First-principles data

RuTaP in Pnma, on the lattice of TaFeP
functional: PBEsol+DMFT
electronic heat capacity coefficient: 1.410 mJ/(mol K²)

Pt5Sr3Ba in Pbcm
functional: PET-MAD, harmonic, on a structure that the potential relaxed and DFT didn't
first phononic band gap edge ratio from a machine-learned interatomic potential (upper/lower, 1 when there is no gap): 1
zero-point energy from a machine-learned potential: 17.5 meV per atom
S_vib (298 K, MLIP): 423.9 J/(mol K)

a-Zn0.78Ga0.12Al0.1O1.11
functional: r2SCAN+rVV10
remark: a learned potential made the glass
phonon contribution to the entropy at room temperature: 2.67 k_B per atom
energy of zero-point motion: 62.9 meV per atom

samarium tribromide (SmBr3) in Cmcm
functional: r2SCAN+rVV10
C_V,m at 50 K: 46.4 J/(mol K)
C_V,m at 100 K: 78.8 J/(mol K)
C_V,m at 200 K: 93.6 J/(mol K)
C_V,m at 298 K: 96.8 J/(mol K)
C_V,m at 600 K: 99.2 J/(mol K)
C_V,m at 1000 K: 99.6 J/(mol K)

AgRhY2 in P4/mmm
functional: r2SCAN
energy above the convex hull: 2 meV per atom
crystal binding energy relative to isolated atoms: 4.74 eV/atom
DOS(E_F): 0.60 per eV per atom
unrenormalized Sommerfeld coefficient γ_0: 5.64 mJ/(mol K²)
volumetric mass density: 7.37 g/cm3

Pd2Al3 in which cobalt replaces 1 of 8 palladium atoms
functional: r2SCAN
relative volume change upon formation from the pure elements: 1.76 %
enthalpy of formation from the elements: -0.7568 eV/atom
energy relative to competing phases: 0.0122 eV/atom

Pb2As3O6Br in P2_1/m
functional: r2SCAN
S_vib at 50 K: 62 J/(mol K)
S_vib at 100 K: 144 J/(mol K)
S_vib at 200 K: 269 J/(mol K)
S_vib at 298 K: 360 J/(mol K)
S_vib at 600 K: 547 J/(mol K)
S_vib at 1000 K: 695 J/(mol K)

MgNi in P63/mmc
functional: r2SCAN
energy above the convex hull: 47 meV per atom
crystal binding energy relative to isolated atoms: 3.28 eV/atom
DOS(E_F): 0.64 per eV per atom
unrenormalized Sommerfeld coefficient γ_0: 3.04 mJ/(mol K²)
volumetric mass density: 4.83 g/cm3

Sn3AsSCl in P2_1/m
functional: r2SCAN+rVV10
energy above the convex hull: 58 meV per atom
crystal binding energy relative to isolated atoms: 3.43 eV/atom
DOS(E_F): 0.006 per eV per atom
unrenormalized Sommerfeld coefficient γ_0: 0.084 mJ/(mol K²)
volumetric mass density: 5.27 g/cm3
heat of formation with spin-orbit effects included: -0.445 eV/atom

AlVIr2 in P4/mmm
functional: r2SCAN
energy above the convex hull: 10 meV per atom
crystal binding energy relative to isolated atoms: 6.44 eV/atom
DOS(E_F): 0.39 per eV per atom
unrenormalized Sommerfeld coefficient γ_0: 3.64 mJ/(mol K²)
volumetric mass density: 14.09 g/cm3
heat of formation with spin-orbit effects included: -0.795 eV/atom

PtGd2BaO5 in P4/mbm
functional: r2SCAN
C_V,m at 50 K: 49.5 J/(mol K)
C_V,m at 100 K: 107.1 J/(mol K)
C_V,m at 200 K: 163.8 J/(mol K)
C_V,m at 298 K: 189.0 J/(mol K)
C_V,m at 600 K: 213.3 J/(mol K)
C_V,m at 1000 K: 220.5 J/(mol K)

Pd2Ni2Hf3As4 in Pm
functional: r2SCAN
energy above the convex hull: 22 meV per atom
crystal binding energy relative to isolated atoms: 5.18 eV/atom
DOS(E_F): 0.08 per eV per atom
unrenormalized Sommerfeld coefficient γ_0: 2.1 mJ/(mol K²)
volumetric mass density: 10.35 g/cm3
heat of formation with spin-orbit effects included: -0.803 eV/atom